- Ca₂MgMnSe₄ [P2/m, #10]: r²SCAN bulk over shear modulus 1.67, longitudinal sound speed 5.02 km/s, transverse sound speed 2.90 km/s, mean sound speed 3.22 km/s, Debye temperature 336 K, minimum lattice thermal conductivity 0.74 W/(m K)
- 2D heterostructure InOCl/phosphorene: HSE06 with r2SCAN's spin-orbit shift calculated lower sheet's gap 1.55 eV, calculated upper sheet's gap 4.25 eV
- YbH2 [Pnma]: r²SCAN electron density of states mass 2.1 m_e, effective density of conduction states at 300 K 7.5e+19 per cm³, distance to the next conduction band 0.00 eV, hole mass 31 m_e, distance to the next valence band 0.00 eV
- AgBaF₆ [C2/m, #12], (010) surface plane, 11.5 Å film: LDA density of states within about 0.2 eV of the Fermi level 0.494 states/eV per atom
- Ba₃S₂Se [P3̄m1, #164]: r2SCAN+rVV10 bulk modulus 44 GPa
- N₂NaTa [I4̄2d, #122], V_Na⁰, 32-atom cell: HSE (remark: doubtful: the run may have ended in a false, metastable or unconverged electronic or spin state) calculated widest gap near the Fermi level 3.335 eV, calculated gap between filled and empty levels 0.000 eV, largest spin moment on one atom 0.163 μB
- Al₁₀O₁₆Zn [R3m, #160]: Boltzmann equation in r2SCAN share of the lattice thermal conductivity that is tunnelling between modes at 300 K by the Boltzmann equation in r2SCAN 6.38 %, ratio of the best direction's lattice thermal conductivity to the worst's at 300 K by the Boltzmann equation in r2SCAN 1.00, lattice thermal conductivity in its worst direction at 300 K by the Boltzmann equation in r2SCAN 21.97 W/(m K), mean width of the phonons, as a share of their frequency, at 300 K by the Boltzmann equation in r2SCAN 0.78 %, mean lattice thermal conductivity in r2SCAN at 300 K 22.0 W/(m K)
- SrAgSn2 [Cmcm]: r²SCAN absorption of a small sphere in water (400 to 700 nm) 14 μm²/μm³, absorption of a small sphere in water (700 to 1350 nm) 6.1 μm²/μm³
- L12 AgCu3 [Pm-3m], on the lattice of PdCu3: HSEsol lowest optical phonon at the zone centre (negative if imaginary) 144.2 cm⁻¹
- AuSr₂Te [Cmcm, #63]: r2SCAN+rVV10 bulk modulus 36 GPa
- KPtO6I [P312], -0.75% biaxial strain in the (11-20) plane: SCAN+rVV10 energy relative to the unstrained cell 0.726 meV/atom, mean in-plane stress, positive in tension -0.816 GPa
- As₂In₄PSb [I4̄, #82]: r²SCAN volume 29 Å³/atom
- Er₃PrS₆ [P2₁/m, #11], at 300 K: r²SCAN frequency below which heat is carried in 100 nm grains (50%) 58 cm-1, frequency below which heat is carried in 100 nm grains (90%) 115 cm-1
- NbB(010)/GaAs(110) interface: r2SCAN+rVV10 shortest distance across 2.59 Å, interface dipole -0.445 eV
- Cu7Al6 [R-3m], Pd substituting for Cu (12-fold site), 1 in 28: GGA-PBEsol (remark: doubtful) substitution energy -1.0 eV
- In₂N₂Ti₃V [P3m1, #156]: r²SCAN volume 14 Å³/atom
- Al₃Cu₂ [P3̄m1, #164]: r²SCAN interband ε2 (3 eV) 29, interband ε2 (5 eV) 4.7
- Pu2C3-type lanthanum sesquicarbide, (100) surface plane, top layer 4 C, then La₂C and, on the other side, top layer La₂C, then La₂C: r²SCAN mean surface energy 0.99 J/m², mean tensile surface stress averaged over directions 0.3 N/m
- Ga₃Rh₄Y [R3̄m, #166]: r²SCAN states at the Fermi level 0.24 per eV per atom
- Ti4Ag3 [I4/mmm]: r²SCAN colour CIELAB (L*) 83, colour CIELAB (a*) -1, colour CIELAB (b*) 0.00, colour CIELAB (C*) 1
- CuMgNi₁₄ [Amm2, #38]: r²SCAN electrons per atom (filled shells, Ni 3d) 8.8, band centre from the Fermi level (filled shells, Ni 3d) -2.22 eV, electrons per atom (filled shells, Cu 3d) 9.8, band centre from the Fermi level (filled shells, Cu 3d) -3.19 eV
- AgBiSr [P6₃/mmc, #194]: r²SCAN lowest optical phonon at the zone centre (negative if imaginary) 11.33 cm⁻¹
- AlBi₂Pd₅ [I4/mmm, #139]: a learned potential, on a structure that the potential relaxed and DFT didn't volume by a learned potential, on a structure that it relaxed and DFT didn't 18.99 Å³ per atom, formation energy by a learned potential, on a structure that it relaxed and DFT didn't -0.435 eV per atom, energy above rivals by a learned potential, on a structure that it relaxed and DFT didn't 79 meV per atom
- B₈Mg₃Sc [P6/mmm, #191]: r²SCAN energy of formation -0.4 eV/atom